Simulation summary

Within PET-MAD-S 1.6 (machine-learned potential), tetragonal ordered Zr₀.₅Hf₀.₅O₂ (space group I4̄m2, tetragonal) is found to have a volume of the conventional unit cell of 170.6 Å³, a number of atoms in the cell of 12 and a volume per atom of 14.21 Å³.

hexagonal BaAlSn (space group P6̄m2, hexagonal) was studied in r2SCAN, where its volume of the unit cell equals 195.6 Å³ and its number of formula units Z equals 2.

hexagonal Ni₃Ge₂ (space group P6̄m2, hexagonal) was studied in PBEsol, where its cell volume V equals 63.25 Å³ and its number of atoms in the cell equals 5.

rhombohedral Ga₄In₃N₇ (space group R3m, rhombohedral) was studied in HSE06, where its unit-cell volume (hexagonal axes) equals 549.9 Å³ and its number of atoms in the cell equals 42.

trigonal Ru₃As₂ (space group P3̄m1, trigonal) was studied in PBEsol, where its cell volume V equals 74.91 Å³ and its number of formula units Z equals 1.

Within PBEsol, orthorhombic Mg₂CdY₃PtCu₂ (space group Amm2, orthorhombic) is found to have a unit cell volume of 372.7 Å³ and a number of atoms in the cell of 18.

orthorhombic GeSi₅ (space group Pmma, orthorhombic) was studied in PBE, where its unit cell volume (Z = 2) equals 252.2 Å³.

tetragonal Sr₄TeSe₃ (space group P4/mmm, tetragonal) was studied in SevenNet-0 (machine-learned potential), where its unit-cell volume equals 264.9 Å³, its number of formula units Z equals 1 and its volume per atom equals 33.12 Å³.

tetragonal LaNiAs (space group I4₁md, tetragonal) was studied in SevenNet-0 (machine-learned potential), where its volume of the unit cell equals 250.7 Å³ and its number of atoms in the cell equals 12.

Within PBE+U, tetragonal HoGd₄Tl₃ (space group I4/mcm, tetragonal) is found to have a cell volume (Z = 4) of 958.7 Å³.

Within HSE06, orthorhombic Ag₂Cu₂Al₅In₃ (space group Fmm2, orthorhombic) is found to have a unit cell volume of 927.9 Å³, a number of formula units Z of 4 and a volume per atom of 19.33 Å³.

cubic ZrTe₃O₈ (space group Ia3̄, cubic) was studied in LDA, where its unit-cell volume equals 1335 Å³ and its number of formula units Z equals 8.

orthorhombic Cu₃Au₅In (space group Imm2, orthorhombic) was studied in HSE06, where its conventional cell volume equals 292.5 Å³ and its number of atoms in the cell equals 18.

Within PBEsol, orthorhombic Cs₂HgSe₂ (space group Pbam, orthorhombic) is found to have a volume of the unit cell (Z = 2) of 398.9 Å³.

BeZn2S3 (space group P3m1) was studied in r2SCAN, where its unit cell volume equals 107.1 Å³ and its number of formula units Z equals 1.

hexagonal AgTlTe (space group P6̄m2, hexagonal) was studied in MACE-MPA-0 (machine-learned potential), where its unit cell volume equals 95.66 Å³ and its number of atoms in the cell equals 3.